r²SCAN+rVV10 predicts that Bi2Te2S on PtO2 has a binding energy per unit area of 16.30 meV Å⁻² and a d_interlayer of 3.021 Å.
the study of a defect (r²SCAN, against HSE06's band edges) gives a zinc interstitial defect in δ′-O3SiSr in P21/c an energy of formation of the defect with the Fermi energy at the gap centre, in the growth limit that favours it of 2.61 eV and an energy to form the interstitial from its elemental reservoir at a mid-gap Fermi level of 2.61 eV.
r²SCAN, with independent particles predicts that HfPt3Sc2 in Cmcm has an imaginary refractive index k of the film at 193 nm of 2.26, a film n at 193 nm of 1.54 and a film thickness required to reach an optical density of 3 at 193 nm of 48 nm.
DFT (LDA) gives cadmium on the gallium site in GaO4ScZn in Imma (on 1 of 4 sublattice sites) a calculated largest spacing between adjacent energy levels near the Fermi level of 2.185 eV and a calculated HOMO-LUMO gap of 0.000 eV.
HISS predicts that Ti3NbGa2N2 in P3m1 has a calculated VBM–CBM gap of 0.00 eV.
hybrid DFT (HSE06) predicts that Cl(i) diffusion in AsB (zinc-blende, singly negative) (remark: this method missed its lab check) has a 3D migration barrier of 1.72 eV.
DFT (r2SCAN) gives CGeMnSc2 in P4/mmm an electronic density of states at the Fermi level N(E_F) of 0.15 per eV per atom.
DFT (PBEsol) predicts that S2Si in Pna21 (+1.5% (001) biaxial strain) has a softest optical mode frequency at q = 0 (negative if unstable) of 83.58 cm⁻¹.